DFT results

According to r2SCAN meta-GGA, DyO₈RbS₂ (space group Pnna, orthorhombic) has an E_f of -2.29 eV atom⁻¹.
At the DFT (PBEsol) level, Br₄Fr₃K (space group Cmmm, orthorhombic) (+3% [010] uniaxial strain, lateral dimensions fixed) shows an electron effective mass of 0.34 m_0.
According to r2SCAN+rVV10, Ge–As–Se glass (26 at.% Ge, 15 at.% As and 59 at.% Se) (remark: a learned potential made the glass) has an electronic contribution to the dielectric constant of 7.39 and a static dielectric constant of 10.4.
At the r2SCAN meta-GGA level, Al₂CuPd₆ (space group P4₂/mnm, tetragonal) shows a plasma frequency ωp of 5.32 eV, an rms band velocity at the Fermi level of 6.33 ×10⁵ m/s, a ρ0λ product of 11.7 ×10⁻¹⁶ Ω m², a lowest plasma frequency ωp of 5.14 eV, an ωp,max of 5.40 eV and a resistivity–mean free path product along the best axis of 11.5 ×10⁻¹⁶ Ω m².
According to HSE06 hybrid DFT, BiPSr₃ (space group Pnma, orthorhombic) has a high-frequency dielectric constant of 7.78, an index of refraction of 2.79, an optical birefringence of 0.071, a normal-incidence reflectivity from ε∞ of 0.223 and a clamped-ion polarisability of 30.5 Å³ per formula unit.
At the r2SCAN meta-GGA level, AgSr₅Zn₂ (space group I4/mcm, tetragonal) shows a number of electrons per f.u. not assigned to any atom of 0.15.
At the r2SCAN+rVV10 level, C4H6S4 (space group P21/c) shows an electron effective mass of 2.70 m_0.
At the r2SCAN meta-GGA level, H₄LiTa (space group P4/mmm, tetragonal) shows a 400–700 nm absorption cross section per volume of a sphere in water in the small-particle limit of 21 μm²/μm³ and a 700–1350 nm absorption cross section per volume of a sphere in water in the small-particle limit of 3.9 μm²/μm³.
According to r2SCAN meta-GGA, Al₂MoTi₅ (space group I4/mmm, tetragonal) has a net magnetic moment μ of 0.38 μB per atom.
According to r2SCAN meta-GGA, a (115)-oriented InSn₃Y₂ surface (space group Amm2, orthorhombic) has a surface energy σ of 0.90 J/m^2.
At the r2SCAN meta-GGA level, HfPt₂ScSr (space group I-4m2, tetragonal) shows a strontium 4d density of states at the Fermi energy per eV per strontium atom of 0.73, a scandium 3d density of states at the Fermi energy per eV per scandium atom of 1.12, a hafnium 5d density of states at the Fermi energy per eV per hafnium atom of 1.68 and a platinum 5d density of states at the Fermi energy per eV per platinum atom of 0.15.
At the MACE-MPA-0 (machine-learned potential) level, CoFe₂ (space group P-3m1, trigonal) (-1.2% isotropic strain within the (0001) plane) shows a strain energy of 4.624 meV/atom and a direction-averaged in-plane stress σip (positive for tension) of -5.342 GPa.